DFT results

PtCo5Al6 [Cmmm]; HSE06 (remark: doubtful); unit cell volume: 296.7 Å³; number of formula units Z: 2
GdPt3Ge [P4mm]; r2SCAN; unit cell volume: 93.79 Å³; number of formula units Z: 1
Mn4Ir2Rh4Pt2Al3Ga [Fmm2]; PBEsol; cell volume: 869.4 Å³; number of formula units Z: 4
FeCoNi3 [Cm]; MEAM (force field); cell volume (Z = 2): 111.7 Å³
Y2Co2Se5 [C2/c]; r2SCAN+rVV10; volume of the conventional unit cell (36 atoms): 914.8 Å³; volume per atom: 25.41 Å³
Sr3Cr10O16 [P21/m]; r2SCAN+U; volume of the unit cell (Z = 2): 700.6 Å³; volume per atom: 12.08 Å³
Si5Ge11 [Pm]; GFN1-xTB (tight binding); cell volume V: 376.2 Å³; number of formula units Z: 1; volume per atom: 23.51 Å³
BaAl2B2O7 [R32]; CHGNet 0.3.0 (machine-learned potential); conventional cell volume (hexagonal axes, Z = 3): 554.6 Å³
Zr2TiS3H3Br3 [Cm]; r2SCAN+D3(BJ)-ATM; unit cell volume (Z = 2): 417.0 Å³; volume per atom: 17.37 Å³
Cs2MoOF5 [I4mm]; HSE06; volume of the conventional unit cell: 398.3 Å³; number of formula units Z: 2
MoRu [Pmma]; HSE06; cell volume: 57.22 Å³; number of atoms in the cell: 4
Ag3NpCl8 [R-3m]; r2SCAN+rVV10; unit cell volume (hexagonal axes): 911.2 Å³; number of formula units Z: 3
NbVO5 [P2_1/m]; rev-vdW-DF2; cell volume (Z = 2): 171.6 Å³
La3ScZn4 [P4/mmm]; PET-MAD-S 1.6 (machine-learned potential); cell volume V (Z = 1): 192.1 Å³
NaIr(SO4)2 [C2/m]; r2SCAN+rVV10; volume of the unit cell (24 atoms): 284.9 Å³; volume per atom: 11.87 Å³
Mg3LiAg2 [P4/mmm]; r2SCAN; cell volume V: 110.3 Å³; number of atoms in the cell: 6